compound & symmetry & system & method & remark & result & experiment \\
\hline
Ag$_{5}$Zn$_{2}$Al$_{4}$ & C2/m & - & r²SCAN & - & lightness in the CIE L*a*b* color space 87; redness (a*) -1; CIELAB b* -1; C*$_{ab}$ 2 & - \\
Co$_{2}$MnGe & P4/mmm & - & r²SCAN & metallic, and in good metals electrons carry most of the heat & bulk/shear modulus ratio 2.00; speed of sound (longitudinal) 6.28 km s⁻¹; speed of sound (transverse waves) 3.44 km s⁻¹; average acoustic velocity 3.83 km s⁻¹; Debye temperature T$_{D}$ 504 K; minimum lattice thermal conductivity 1.4 W/m·K & - \\
AgAuV$_{2}$S$_{4}$ & P-3m1 & - & r²SCAN & - & elastic constant C$_{11}$ 122 GPa; elastic constant C$_{12}$ 12.9 GPa; elastic constant C$_{13}$ 49.8 GPa; elastic constant C$_{33}$ 354 GPa; elastic constant C$_{44}$ 17.8 GPa; elastic constant C$_{14}$ 0.3 GPa & - \\
Sr$_{3}$Mg$_{4}$Au$_{4}$ & Immm & - & r²SCAN & - & formation energy per atom -0.64 eV per atom & - \\
BaSnOTe & Pnma & at 600 K & r2SCAN+rVV10 & - & median heat-carrier MFP 6.0 nm; v$_{median}$ of heat-carrying phonons 1.7 km s⁻¹; median relaxation time τ of the heat carriers 3.2 ps & - \\
CeSnO4 & P4/mmm & -1.5% biaxial strain in the (001) plane & rev-vdW-DF2 & - & frequency of the lowest Γ-point optical mode (negative values denote imaginary frequencies) -237.6 cm^-1 & - \\
Sr$_{2}$Sc$_{2}$Sb$_{2}$S & I4/mmm & - & r2SCAN+rVV10 & - & formation energy per atom -1.40 eV per atom & - \\
RbCrGeSe$_{3}$ & P2$_{1}$/m & - & r2SCAN+rVV10 & - & germanium 4p occupation number per atom 2.3; selenium 4p occupation number per atom 4.7; occupied Se 4p band centre relative to the VBM -3.08 eV & - \\
C7H14MnO12 & P-1 & - & HSE & - & theoretical minimum direct energy gap 3.10 eV & - \\
Ni$_{4}$Zn & R-3m & neutral point defect $\mathrm{V_{Ni}}$ (next to 12 Ni), 35-atom cell & PBEsol+DMFT & - & maximum PM-phase persistent d-shell moment 0.362 μ_B; largest unscreened (instantaneous) d-shell local moment 1.044 μ_B & - \\
Sc$_{3}$HfZn$_{4}$ & P4/mmm & - & r²SCAN & - & compression modulus 91 GPa & - \\
Ca$_{3}$Y$_{2}$ScSe$_{6}$ & C2/m & - & r²SCAN & - & product of resistivity and electron mean free path along the least favourable axis 29.0 ×10⁻¹⁶ Ω m² & - \\
CoGa$_{2}$Br$_{6}$Cl$_{2}$ & C2/m & - & r2SCAN+U+rVV10 & - & EFG tensor eigenvalue V$_{zz}$ for Co -8.79 ×10²¹ V/m²; electric field gradient asymmetry η at the cobalt nucleus 0.79; magnitude of the Co quadrupole coupling constant 89.3 MHz; highest NQR transition frequency for Co 17.9 MHz; EFG tensor eigenvalue V$_{zz}$ for Ga -4.40 ×10²¹ V/m²; electric field gradient asymmetry η at the gallium nucleus 0.27 & - \\
ordered Rb$_{0.5}$Na$_{0.25}$K$_{0.25}$H & Cmmm & - & revPBE0 & without LO-TO splitting & highest Γ-point phonon frequency 813 cm^-1 & - \\
Fr3AuCl2 & Immm & - & r2SCAN+rVV10 & - & gold 5d occupation number per atom 10; occupied Au 5d band centre relative to the VBM -1.49 eV; chlorine 3p occupation number per atom 5.8; occupied Cl 3p band centre relative to the VBM -1.98 eV & - \\
cuprous oxide & Pn-3m & ($\mathrm{Mg_{Cu}}$ + $\mathrm{N_{O}}$) complex & HSE & Mg_Cu–N_O(+1) has rearranged away from the named sites & E$_{bind}$ (p-type limit, E$_{F}$ = E$_{v}$, positive = bound) 0.49 eV & - \\
plutonium(III) phosphate & P2$_{1}$/c & - & r²SCAN & - & electron effective mass at 5° from the c axis 24 m₀; electron effective mass along b 40 m₀ & - \\
TiS$_{2}$/1L-BiOI junction & - & - & r2SCAN+rVV10 & - & unrelaxed W$_{sep}$ 0.231 J/m2; interfacial spacing 3.46 Å; work function Φ of the contact 5.97 eV; change in E$_{vac}$ after adding the 2D layer -0.187 eV & - \\
Fe$_{0.55}$Hf$_{0.17}$B$_{0.08}$P$_{0.2}$ glass & - & - & r²SCAN & a learned potential made the glass & density ρ 8.70 g/cm3 & - \\
Ga3AlN4 & Pm & N on Ga's site, site 1b at 0.0 0.5 0.5, in the growth that favours it most & r2SCAN with HSE06 band edges & further charges may be stable & formation energy (E$_{F}$ = E$_{g}$/2) 8.80 eV & - \\
Nb4C3 & R-3m & - & LDA & - & DOS near E$_{F}$ (about ±0.4 eV) 0.353 states/eV per atom & - \\
C$_{24}$H$_{28}$Ni$_{2}$ & P-1 & - & r2SCAN+rVV10 & - & d$_{NN}$(C–H) 1.08 Å; nearest-neighbour C–C distance 1.42 Å; d$_{NN}$(Ni–C) 1.99 Å & - \\
B$_{2}$CTe & I-42d & - & WC & - & V/N 11.6 A^3/atom & - \\
SrY$_{2}$Zn$_{6}$ & P6/mmm & - & r²SCAN & - & interband ε$_{2}$ at 0.5 eV 73; interband ε$_{2}$ at 0.75 eV 39; interband ε$_{2}$ at 1 eV 27; interband ε$_{2}$ at 1.25 eV 23; interband ε$_{2}$ at 1.5 eV 14; interband ε$_{2}$ at 2 eV 7.7 & - \\
wollastonite-type calcium metagermanate & - & +1.6% biaxial strain in the (001) plane & r²SCAN & doubtful & directionally averaged hole effective mass (harmonic mean) 5.175 m₀ & - \\
Ti$_{15}$FeIn$_{8}$N$_{8}$ & P3m1 & - & rev-vdW-DF2 & - & DOS near E$_{F}$ (about ±0.4 eV) 0.562 states/eV per atom; spin polarization P close to the Fermi level -5.63 %; max. atomic spin moment m$_{s}$ 2.291 μ_B & - \\
C11H15N3OS & P-1 & - & r2SCAN+rVV10 & - & d$_{NN}$(H–N) 1.05 Å; d$_{NN}$(C–H) 1.09 Å; d$_{NN}$(C–N) 1.16 Å; d$_{NN}$(C–O) 1.24 Å; nearest-neighbour C–C distance 1.39 Å; d$_{NN}$(C–S) 1.74 Å & - \\
CaZnGa6 & P4/mmm & - & r²SCAN & - & interband ε$_{2}$ at 3 eV 22; interband ε$_{2}$ at 5 eV 5.3 & - \\
lead zirconate & Pbam & - & r²SCAN & - & electron DOS mass m$_{de}$ 0.42 m₀; conduction band effective density of states N$_{c}$ at 300 K 6.7e+18 per cm³; energy difference between the first and second conduction bands 0.47 eV; effective mass of holes 0.87 m₀; valence band DOS mass 1.4 m₀; N$_{v}$ at 300 K 4.2e+19 per cm³ & - \\
La$_{6}$MgCu & I4/mmm & - & r²SCAN & - & free-carrier plasma frequency 2.79 eV; root mean square (RMS) electron velocity on the Fermi surface 3.05 ×10⁵ m/s; electrical resistivity times electron MFP 21.2 ×10⁻¹⁶ Ω m²; minimum plasma energy ħω_p 1.44 eV; max. plasma freq. 3.26 eV; figure of merit ρλ along the optimal transport axis 15.8 ×10⁻¹⁶ Ω m² & - \\
Pd$_{2}$Au$_{3}$Zn$_{4}$ & C2/m & - & r²SCAN & - & ħω_p (intraband, unscreened) 7.35 eV; smallest principal value of unscreened ħω_p 6.37 eV; plasmonic FOM (−Re ε/Im ε) at 633 nm 1.5; opaque-surface solar absorptance α$_{sol}$ 26 %; visible transmittance T$_{vis}$ at a film thickness of 10 nm 43 %; hyperbolic window width 0.00 eV & - \\
zirconium diselenide & P6$_{3}$mc & - & r2SCAN+rVV10 & - & energy above hull (E$_{hull}$) 6 meV atom⁻¹; cohesive energy 5.36 eV per atom; density ρ 5.30 g/cm3 & ZrSe2 (P-3m1): cohesive energy = 5.09 eV per atom (heats of formation), density = 5.47 g/cm³ \\